Q: What does HSE12s give for In₂AlNSb₂ (P3m1) (P = 2 GPa)?
A: The computed bandgap is 0.0 eV.